SCAN gives Eu2STe in R-3m, #166 a total magnetic moment per formula unit of 14.00 μB. r2SCAN+rVV10 gives Bi2BrCl5 in C2 a total magnetic moment of 0.00 μB/formula unit. r2SCAN+rVV10 predicts that TlCuOsBr6 in P312, #149 has a net moment of 2.00 μB/formula unit. r2SCANh predicts that SrCu16In8B7HSe31 in P1, #1 has a net magnetic moment of 0.00 μB/formula unit. r²SCAN predicts that HfMnAs in Pnma, #62 has a net magnetic moment of 0.00 μB per formula unit. optB86b-vdW gives MnSn6 in Cmcm (remark: another spin order may be lower) a total magnetic moment of 3.24 μB/formula unit. r²SCAN gives K2In3Sn2B4N4 in P-6m2, #187 a total spin moment of 0.00 μB/formula unit. WC gives MnFe3 in P2/m, #10 (remark: another spin order may be lower) a magnetic moment per formula unit of 6.95 μB. r²SCAN gives NaMg4 in P-3, #147 a net moment per formula unit of 0.00 μB. r2SCAN+rVV10 gives MnBeZn4In12Sn6Sb24 in P1, #1 a net magnetic moment of 0.00 μB per formula unit. r2SCAN+U predicts that 2H delafossite copper(I) chromite has a magnetic moment of 0.00 μB/formula unit. LDA gives V3As2 in P4/m, #83 a magnetic moment of 0.72 μB/formula unit. r²SCAN gives Nb8W5Ir3 in Pmmm a total spin moment per formula unit of 0.00 μB. r2SCAN+U+rVV10 predicts that hexagonal caesium copper trichloride in P6_122, #178 has a magnetic moment of 0.00 μB per formula unit. r²SCAN predicts that ZrMnAl2 in Cmcm, #63 has a net moment per formula unit of 2.85 μB. LDA (VWN) gives Ni2Co3Pd in P-6m2, #187 (remark: another spin order may be lower) a magnetic moment of 6.79 μB/formula unit.